DFT results

spin-polarised G0W0 from HSE06 (with r²SCAN+U's spin-orbit coupling added) predicts that CuTi2O5 (space group C2/c, monoclinic) has an exchange splitting of the conduction band minimum from G0W0 on top of HSE06 including spin-orbit coupling of 0.00 eV, a QP band gap Eg (G0W0/HSE06, with SOC) of 3.93 eV and an E(lowest empty d) − E_CBM (G₀W₀/HSE06 + SOC) of 0.00 eV.